Ag₂HfS₃ (space group P31m) by r²SCAN+rVV10 => G 19 GPa, Young's modulus (Y) 53 GPa
MgZr₄Rh (space group P4/mmm) by DFT-r2SCAN => G 35.4 GPa, Young's modulus (Y) 93.7 GPa, Poisson's ratio (μ) 0.32, ρ_calc 6.40 g/cm3, bulk modulus of elasticity 80.7 GPa, universal elastic anisotropy index 2.9
AuAlO₂ (space group R-3m) by DFT-r2SCAN => G 77 GPa, Young's modulus (Y) 205 GPa
In₂Al (space group C2/c) by DFT-r2SCAN => G 8.8 GPa, Young's modulus (Y) 25.0 GPa, Poisson's ratio (μ) 0.42, ρ_calc 6.08 g/cm3, bulk modulus of elasticity 50.1 GPa, universal elastic anisotropy index 0.36
Ca3Ru2O7 (space group Cmc21) by r²SCAN+U => G 63 GPa, Young's modulus (Y) 165 GPa
Sc3RuIr2 (space group P-3m1) by DFT-r2SCAN => G 83.5 GPa, Young's modulus (Y) 216 GPa, Poisson's ratio (μ) 0.29, ρ_calc 10.5 g/cm3, bulk modulus of elasticity 172 GPa, universal elastic anisotropy index 0.03
Sr2CaRh2 (space group Immm) by DFT-r2SCAN => G 19.5 GPa, Young's modulus (Y) 50.7 GPa, Poisson's ratio (μ) 0.30, ρ_calc 5.24 g/cm3, bulk modulus of elasticity 40.2 GPa, universal elastic anisotropy index 0.96
DyNiP (space group P6₃/mmc) by DFT-r2SCAN => G 68.5 GPa, Young's modulus (Y) 176 GPa, Poisson's ratio (μ) 0.28, ρ_calc 8.36 g/cm3, bulk modulus of elasticity 131 GPa, universal elastic anisotropy index 0.23
Nb₃Te₄ (space group P6₃/m) by DFT-r2SCAN => G 39 GPa, Young's modulus (Y) 96 GPa
Sr₂Pd₃CuSi₂ (space group P3m1) by DFT-r2SCAN => G 28.5 GPa, Young's modulus (Y) 75.8 GPa, Poisson's ratio (μ) 0.33, ρ_calc 6.12 g/cm3, bulk modulus of elasticity 71.3 GPa, universal elastic anisotropy index 1.0
La3Rh2B2P3 (space group I4/mmm) by DFT-r2SCAN => G 47.3 GPa, Young's modulus (Y) 124 GPa, Poisson's ratio (μ) 0.31, ρ_calc 6.26 g/cm3, bulk modulus of elasticity 108 GPa, universal elastic anisotropy index 2.3
NaSrLaF₆ (space group P3) by DFT-r2SCAN => G 37 GPa, Young's modulus (Y) 95 GPa
Sc3Cu2Zn9 (space group Immm) by DFT-r2SCAN => G 36.5 GPa, Young's modulus (Y) 97.3 GPa, Poisson's ratio (μ) 0.33, ρ_calc 6.48 g/cm3, bulk modulus of elasticity 96.7 GPa, universal elastic anisotropy index 2.2
NaCuO2 (space group Cmcm) by r²SCAN+U => G 26 GPa, Young's modulus (Y) 68 GPa
Ti₅InGa₄ (space group P4/mmm) by DFT-r2SCAN => G 71.9 GPa, Young's modulus (Y) 180 GPa, Poisson's ratio (μ) 0.25, ρ_calc 6.51 g/cm3, bulk modulus of elasticity 122 GPa, universal elastic anisotropy index 0.64
Zr₄Zn₂O (space group C2/m) by DFT-PBEsol => G 65 GPa, Young's modulus (Y) 167 GPa
Ta₁₄NbMo (space group Cmmm) by DFT-r2SCAN => G 65.9 GPa, Young's modulus (Y) 178 GPa, Poisson's ratio (μ) 0.35, ρ_calc 15.8 g/cm3, bulk modulus of elasticity 204 GPa, universal elastic anisotropy index 0.01
Ag₃Bi₃ZrSe₈ (space group R-3m) by r²SCAN+rVV10 => G 21.5 GPa, Young's modulus (Y) 57.2 GPa, Poisson's ratio (μ) 0.33, ρ_calc 7.26 g/cm3, bulk modulus of elasticity 55.5 GPa, universal elastic anisotropy index 0.84
Na₈Ba₃SrMg₄(PO₄)₈ (space group P-1) by DFT-r2SCAN => G 52 GPa, Young's modulus (Y) 131 GPa
MgZn₂As₂ (space group P-3m1) by r²SCAN+rVV10 => G 37 GPa, Young's modulus (Y) 96 GPa
SrSe₂F₁₀ (space group C2/c) by r²SCAN+rVV10 => G 14.9 GPa, Young's modulus (Y) 38.6 GPa, Poisson's ratio (μ) 0.30, ρ_calc 4.28 g/cm3, bulk modulus of elasticity 29.4 GPa, universal elastic anisotropy index 1.4
Sc₃Mg₂Ag₄ (space group P-3m1) by DFT-r2SCAN => G 26.7 GPa, Young's modulus (Y) 71.3 GPa, Poisson's ratio (μ) 0.34, ρ_calc 5.79 g/cm3, bulk modulus of elasticity 72.8 GPa, universal elastic anisotropy index 2.0
Ca₂ScGaS₅ (space group Cmc2₁) by DFT-r2SCAN => G 30.9 GPa, Young's modulus (Y) 78.0 GPa, Poisson's ratio (μ) 0.26, ρ_calc 3.11 g/cm3, bulk modulus of elasticity 53.8 GPa, universal elastic anisotropy index 0.74
tungsten monoboride (WB) (space group Fm-3m) by DFT-r2SCAN => G 189 GPa, Young's modulus (Y) 474 GPa; vs experiment: WB (β, orthorhombic Bf CrB-type, Cmcm): Young's modulus = 608 GPa